First-principles data

Calculations on CsCdAs₃O₆ [No. 146] with LDA yield a mean electron mass of 0.95 electron masses.
With PBEsol+D3(BJ), we obtain for anticotunnite lithium oxide (+1.5% uniaxial strain along [001], other dimensions held) (remark: doubtful: the differences between the cells may be largely numerical noise or rounding) a mean electron mass of 0.75 electron masses.
Calculations on CsRbCu₂ZrSe₄ [No. 3] with r2SCAN+rVV10 yield a mean electron mass of 0.66 electron masses.
With LAK, we obtain for 2H-tungsten ditelluride a mean electron mass of 0.44 electron masses.